Simulation summary

Calculations on ThTaMoO₆ (Pna2₁, #33) (gap: HSE06, wavelength: 589, thickness: 500) with r2SCAN+U+rVV10 with independent particles and HSE06's gap, where absorption reaches 1 per μm (remark: by direct transitions alone, 0.12 eV above the indirect gap) yield a threshold energy hν for an absorption coefficient of 1 per micron of 3.02 eV.

With r2SCAN+U with independent particles and HSE06's gap, where absorption reaches 1 per μm, we obtain for wolframite-type MnMoO₄ (P2/c, #13) (gap: HSE06, wavelength: 365, thickness: 500) (remark: by direct transitions alone, 0.16 eV above the indirect gap) a threshold energy hν for an absorption coefficient of 1 per micron of 2.69 eV.

With r2SCAN+U with independent particles and HSE06's gap, where absorption reaches 1 per μm, we obtain for MnFe₂TiO₆ (R3, #146) (gap: HSE06, wavelength: 589, thickness: 30) (remark: by direct transitions alone, 0.06 eV above the indirect gap) a threshold energy hν for an absorption coefficient of 1 per micron of 2.20 eV.